Simulation summary

[HSE] monoclinic KRb5Au2Br4 (C2/m, monoclinic): cell volume V = 1021 Å³, number of atoms in the cell = 24
[PET-OMat-S (machine-learned potential)] tetragonal SrRu2GeP (I4mm, tetragonal): conventional cell volume = 187.8 Å³, number of atoms in the cell = 10, volume per atom = 18.78 Å³
[r²SCAN+D4] Sb2Te (P-3m1): volume of the unit cell = 951.9 Å³, number of formula units Z = 10, volume per atom = 31.73 Å³
[r²SCAN] Hf3Ir2Zn3 (P-62m): conventional cell volume (Z = 1) = 142.3 Å³
[PET-MAD-S 1.6 (machine-learned potential)] PbGe3Te12 (I4/mmm): cell volume = 985.0 Å³, number of atoms in the cell = 32
[SG4] AgPd7Al8 (Cm): unit-cell volume = 487.5 Å³, number of formula units Z = 2
[DFT-LDA] cubic Mn3Pb (Pm-3m, cubic) (remark: not the ground state; doubtful): cell volume (Z = 1) = 53.65 Å³
[r²SCAN] monoclinic Hf2Se3 (C2/c, monoclinic): conventional cell volume (Z = 4) = 447.4 Å³
[r²SCAN+D3(BJ)-ATM] fluorite-type SnO2: cell volume V = 129.4 Å³, number of formula units Z = 4
[rSCAN] HfAuAg2 (I4/mmm): unit cell volume = 142.9 Å³, number of formula units Z = 2, volume per atom = 17.87 Å³
[r²SCAN] orthorhombic HfVCo (Amm2, orthorhombic): volume of the unit cell = 351.4 Å³, number of formula units Z = 8
[r²SCAN] tetragonal RbNaTcO4 (I-4, tetragonal): volume of the unit cell = 329.3 Å³, number of formula units Z = 2
[PET-OMat-S (machine-learned potential)] RbAuO2 (Cmcm): cell volume V = 366.6 Å³, number of atoms in the cell = 16
[r²SCAN] monoclinic Y2Ir6Al (C2/m, monoclinic): conventional cell volume = 314.1 Å³, number of formula units Z = 2
[GGA-PBEsol] D03 Mn3Si (remark: doubtful): volume of the conventional unit cell = 172.5 Å³, number of atoms in the cell = 16
[DFT-LDA] rhombohedral Sc2YAlO6 (R-3, rhombohedral): unit cell volume (hexagonal axes, Z = 3) = 339.5 Å³